Computed values

Task: estimate the PBEsol, harmonic result for La2FeAlO6 (R-3).
Answer: PBEsol highest phonon frequency ω<sub>max</sub> 698 cm-1, PBEsol frequency of the most unstable phonon mode (negative, or 0 if no mode is unstable) 0 cm-1 and softest optical mode frequency at q = 0 in GGA-PBEsol (negative if unstable) 57 cm-1